Calculated properties

crystal, space group, theory, result
AlS, "C2/m, no. 12", r2SCAN+rVV10, energy per unit area required to peel a layer from the bulk 15.4 meV/Å²; exfoliation energy E_exf 69 meV per atom; single-layer ionisation potential 5.60 eV; monolayer electron affinity 3.41 eV
V2TiTe6, "P-1, no. 2", r2SCAN+rVV10, energy per unit area required to peel a layer from the bulk 20.9 meV/Å²; exfoliation energy E_exf 82 meV per atom; exfoliation energy from a more stable stacking 21.8 meV/Å²; single-layer electronic density of states at the Fermi energy 0.33 per eV per atom; work function W of the 2D sheet 5.09 eV
Ge4Se3S, "P-1, no. 2", r2SCAN+D4, energy per unit area required to peel a layer from the bulk 26.6 meV/Å²; exfoliation energy excluding the vdW contribution 13.01 meV/Å²
PaBiSe4, "P2/m, no. 10", r2SCAN+rVV10, energy per unit area required to peel a layer from the bulk 15.7 meV/Å²; exfoliation energy E_exf 78 meV per atom; single-layer ionisation potential 6.43 eV
BiIn2AlSe6, C2/c, r2SCAN+rVV10, energy per unit area required to peel a layer from the bulk 15.9 meV/Å²; exfoliation energy E_exf 77 meV per atom; exfoliation energy without layer relaxation 23.7 meV/Å²
ε-InSe, P-6m2, r2SCAN+rVV10, energy per unit area required to peel a layer from the bulk 15.4 meV/Å²; exfoliation energy excluding the vdW contribution 3.17 meV/Å²
Ge4As2Te7, R-3m, r2SCAN+rVV10, energy per unit area required to peel a layer from the bulk 20.6 meV/Å²; exfoliation energy E_exf 23 meV per atom; single-layer ionisation potential 4.45 eV
TeSeO5, "P-1, no. 2", r2SCAN+D4, energy per unit area required to peel a layer from the bulk 21.3 meV/Å²; exfoliation energy excluding the vdW contribution 10.5 meV/Å²
MoSeS, "R3m, no. 160", r2SCAN+rVV10, energy per unit area required to peel a layer from the bulk 23.8 meV/Å²; exfoliation energy E_exf 72 meV per atom; exfoliation energy from a more stable stacking 24.1 meV/Å²; vacuum potential jump across the isolated layer 0.74 eV
CuSi2O5, P2/m, r2SCAN+U+rVV10, energy per unit area required to peel a layer from the bulk 30.6 meV/Å²; exfoliation energy excluding the vdW contribution 14.3 meV/Å²
AsP, "P3m1, no. 156", r2SCAN+rVV10, "energy per unit area required to peel a layer from the bulk 16.2 meV/Å²; exfoliation energy E_exf 83 meV per atom; vacuum potential jump across the isolated layer 0.47 eV; single-layer thickness (outermost atoms, center to center) 1.30 Å"